DFT results

MACE-MPA-0 (machine-learned potential) run on PbSrAg4O4 (space group C2, no. 5) finished: conventional cell volume = 379.7 Å³, number of formula units Z = 2, volume per atom = 18.98 Å³
PBE+D3(BJ) run on AlKTe2 (space group I4/mcm, no. 140) finished: volume of the unit cell (Z = 4) = 497.0 Å³
HSE06 run on Al2Cr3MoC2 (space group P3m1, no. 156) finished: unit cell volume = 90.22 Å³, number of formula units Z = 1, volume per atom = 11.28 Å³
MACE-MPA-0 (machine-learned potential) run on Ga4NP2Sb (space group P3m1, no. 156) finished: unit-cell volume (8 atoms) = 163.0 Å³
r2SCAN run on alpha-V2CoO6 (space group C2/m, no. 12) finished: volume of the unit cell (Z = 2) = 201.4 Å³
MACE-MPA-0 (machine-learned potential) run on GaAg2SrGe (space group I4mm, no. 107) finished: unit cell volume (10 atoms) = 224.0 Å³, volume per atom = 22.40 Å³
r2SCAN run on GaAlCa3As4 (space group C2, no. 5) finished: cell volume (36 atoms) = 872.0 Å³
LAK run on YCuS2 (space group P-4m2, no. 115) finished: unit cell volume = 96.82 Å³, number of atoms in the cell = 4
r2SCAN+U+rVV10 run on MnHgLi2Br6 (space group R3, no. 146) finished: cell volume (hexagonal axes) = 747.0 Å³, number of formula units Z = 3, volume per atom = 24.90 Å³
rigid-ion Morse (force field) run on hexagonal GeO2 finished: unit cell volume (Z = 3) = 149.6 Å³
r2SCAN run on InCo2Sc2 (space group Cmmm, no. 65) finished: volume of the conventional unit cell = 176.3 Å³, number of formula units Z = 2, volume per atom = 17.63 Å³
PBE run on Ti3Pt (space group Pm-3n) finished: unit cell volume (Z = 2) = 128.6 Å³